Calculated properties

Crystal, Symmetry, Case, Method, Remark, Result
Y2Ir2Sn, C2/c, -, r²SCAN, -, bare Drude plasma energy 2.58 eV; smallest principal value of unscreened ħω_p 2.25 eV; lowest bulk plasmon energy 13.91 eV; solar-weighted absorptance of an optically thick sample 48 %; luminous transmittance of a 10 nm thick film 29 %; hyperbolic window width 0.00 eV
CoPtNiSi₃, "R3m, no. 160", "neutral missing Pt atom, periodic cell with 24 atoms", mBEEF, -, DOS near E_F (about ±0.4 eV) 0.477 states/eV per atom
Li4Rh4PbSi3, I4mm, -, GGA-PBEsol, -, wavenumber of the lowest-lying optical phonon at the Brillouin zone centre (negative if imaginary) 71.42 cm⁻¹
Ni₂RhZn₄, "I4/mmm, no. 139", -, r²SCAN, -, ε_2^inter(3 eV) 8.0; ε_2^inter(5 eV) 7.2
RhPd₁₂Cu₃, "P4/mmm, no. 123", -, r²SCAN, -, Fermi-level density of states 1.04 per eV per atom
Cs₂GeOSeS, "C2/m, no. 12", -, HSE, -, computed min. direct gap 3.61 eV; computed E_gap with SO coupling 3.60 eV
Ni5Pb, R32, -, HSE, "doubtful: the run may have ended in a false, metastable or unconverged electronic or spin state", wavenumber of the lowest-lying optical phonon at the Brillouin zone centre (negative if imaginary) -326.1 cm⁻¹
FeRh5Ir6, Immm, -, r²SCAN, -, DOS at the Fermi level (SOC included) 1.03 per eV per atom; cohesive energy per atom with spin-orbit coupling (SOC) 5.82 eV atom⁻¹
CoInCr₄Se₈, "F4̄3m, no. 216", -, r²SCAN + spin-orbit coupling, -, orbital moment μ_L of Co for spins parallel to the a axis 0.111 Bohr magnetons; orbital moment μ_L of Cr for spins parallel to the a axis -0.005 Bohr magnetons
LiTl3U2Se6, C2/m, -, r²SCAN+rVV10, -, cell volume per atom 28 Å3/atom
Sr₃HoRhO₆, "R3̄c, no. 167", -, HSE, 4f levels left out, computed min. direct gap 4.16 eV
Li₂SrCaBr₆, "R3, no. 146", -, r²SCAN+rVV10 shifted to the HSE06 gap, -, n(0) 1.78; electronic contribution to the dielectric constant 3.19; index of refraction at 589 nm 1.82; static electronic birefringence 0.011; birefringence at a wavelength of 589 nm 0.012; Abbe value 35
Cd₄Ni₃O₁₀, "P2₁/c, no. 14", -, HSE, -, computed E_gap 2.0 eV
silicon monoselenide, "Cmc2₁, no. 36", -, r²SCAN+rVV10 and r²SCAN, -, elastic stiffness C11 152 GPa; elastic stiffness C12 17.4 GPa; elastic stiffness C13 3.0 GPa; elastic stiffness C22 27.7 GPa; elastic stiffness C23 6.9 GPa; elastic stiffness C33 102 GPa
CaMg₃Ge₂, "C2/m, no. 12", -, r²SCAN, -, interstitial electron count per f.u. 0.14
BaAcSiO₃N, "Pnma, no. 62", -, HSE, -, computed min. direct gap 4.10 eV
Cu2GeSiTe4, Fmm2, -, r²SCAN+rVV10, -, partial DOS of Cu 3d states at E_F per eV and Cu atom 0.014; partial DOS of Ge 4s states at E_F per eV and Ge atom 0.024; partial DOS of Ge 4p states at E_F per eV and Ge atom 0.026; partial DOS of Si 3p states at E_F per eV and Si atom 0.007; partial DOS of Te 5s states at E_F per eV and Te atom 0.002; partial DOS of Te 5p states at E_F per eV and Te atom 0.033
Ga₆N₅P, "P31m, no. 157", -, r²SCAN, without LO-TO splitting, ω_max(Γ) 661 cm⁻¹
Fe₄BiAs₁₂, "Im3̄, no. 204", -, r²SCAN, -, shortest Fe–As distance 2.40 angstrom; shortest Bi–As distance 3.16 angstrom
ScCu₅Ga₇, "Imm2, no. 44", -, r²SCAN, -, heat of formation -0.2 eV atom⁻¹
CaAsS₃, "P2₁/c, no. 14", -, r²SCAN, -, elastic stiffness C46 2.9 GPa
Ti5Sn3O, P63/mcm, -, r²SCAN, -, V_zz at the Sn nucleus -15.8 ×10²¹ V/m²; Sn-site field-gradient asymmetry parameter 0.77; V_zz at the O nucleus -0.87 ×10²¹ V/m²; O-site field-gradient asymmetry parameter 0.00; magnitude of the O quadrupole coupling constant 0.540 MHz; highest O NQR frequency 0.162 MHz
MgHf₂P₃, "P3̄m1, no. 164", -, r²SCAN, -, real part of the dielectric function at 633 nm 6.9; Im(ε) at 633 nm 8.1
Sc₆In₂N, "Fm3̄m, no. 225", -, r²SCAN, -, first-step mass gain due to Mg uptake 18.9 %
C6H17AsN2O5, P-1, -, r²SCAN+rVV10, -, average Bader volume of C 7.9 Å3; average Bader volume of H 4.7 Å3; average Bader volume of As 8.2 Å3; average Bader volume of O 18.0 Å3; average Bader volume of N 9.4 Å3
Sr₁₁InSb₉(101), "Iba2, no. 45", "top layer Sr, then half a layer of Sb and Sb and, on the other side, top layer half a layer of Sb, then Sr, In, Sb, Sb, Sr, Sr, SrSb, Sr, 2 Sr, SrSb, Sb, Sr, Sr, Sb, Sb, 2 Sb and Sr", r²SCAN+rVV10, -, mean E_surf 0.84 J/m^2; mean direction-averaged surface stress (tensile positive) 0.5 N/m
Na2ZrGeS5, Cmc21, -, r²SCAN, -, ⟨q_Bader⟩(Na) 0.88 e; ⟨q_Bader⟩(Zr) 2.14 e; ⟨q_Bader⟩(Ge) 1.39 e; ⟨q_Bader⟩(S) -1.06 e
MgPd₈(100), "I4/mmm, no. 139", 4.1 Å thick film, GGA-PBEsol, -, specific surface energy 2.0 J/m^2
L12 CoPd₃, -, -, r²SCAN, -, number of 3d electrons per cobalt atom in filled states 7.5; barycentre of the filled part of the Co 3d band referenced to the Fermi energy -2.63 eV; number of 4d electrons per palladium atom in filled states 9.3
a-ZrO₂ with an Ir₃Ca metal gate, -, -, r²SCAN with HSE06 band edges, a learned potential made the glass; doubtful, p-type Schottky barrier 4.068 eV
Ba₅SrO₆(101̄), "C2/m, no. 12", "top layer Ba₅SrO₆, then Ba₅SrO₆", r²SCAN, -, half the trace of the surface stress tensor (tensile positive) 1.5 N/m
Zr3NiGe3, C2/m, -, r²SCAN, -, ε_2^inter(0.5 eV) 59; ε_2^inter(0.75 eV) 44; ε_2^inter(1 eV) 34; ε_2^inter(1.25 eV) 26; ε_2^inter(1.5 eV) 25; ε_2^inter(2 eV) 18